Simulation summary

Q: What does r²SCAN give for La₂Zn₂Ge (C2/m)?
A: The plasma frequency is 2.28 eV, the rms Fermi velocity ⟨v_F²⟩^(1/2) is 2.83 ×10⁵ m/s, the figure of merit ρ_0λ is 28.9 ×10⁻¹⁶ Ω m², the lowest plasma frequency ω_p is 1.66 eV, the largest principal plasma frequency is 2.70 eV and the resistivity–mean free path product along the best axis is 20.7 ×10⁻¹⁶ Ω m².

Q: What does r²SCAN give for Mo2GeB (P63/mmc)?
A: The plasma frequency is 4.72 eV, the rms Fermi velocity ⟨v_F²⟩^(1/2) is 5.20 ×10⁵ m/s, the figure of merit ρ_0λ is 12.1 ×10⁻¹⁶ Ω m², the lowest plasma frequency ω_p is 4.47 eV, the largest principal plasma frequency is 5.19 eV and the resistivity–mean free path product along the best axis is 11.5 ×10⁻¹⁶ Ω m².